First-principles data

Crystal; Symmetry; Method; Result
Ag2Au3Ga; C2/c, no. 15; DFT (r2SCAN); unit-cell volume (24 atoms) 416.2 Å³
CuMnOSe; P21/m, no. 11; HSE06+D3; "cell volume 250.4 Å³; number of formula units Z 4"